Computed values

r2SCAN+rVV10 predicts that 119Sn Mössbauer spectroscopy of Cl6 Rb1 Sn1 Ti1 (C2) has an isomer shift against CaSnO3 or SnO2 (Sn) of 4.09 mm/s, a quadrupole splitting (Sn) of 0.57 mm/s, a field gradient Vzz (Sn) of -6.08 ×10²¹ V/m² and a field gradient's asymmetry (Sn) of 0.90.
r2SCAN meta-GGA predicts that 119Sn Mössbauer spectroscopy of La1 P1 Rh2 Sn1 (P4/nmm) has an isomer shift against CaSnO3 or SnO2 (Sn) of 1.67 mm/s, a quadrupole splitting (Sn) of 1.03 mm/s, a field gradient Vzz (Sn) of -12.4 ×10²¹ V/m² and a field gradient's asymmetry (Sn) of 0.00.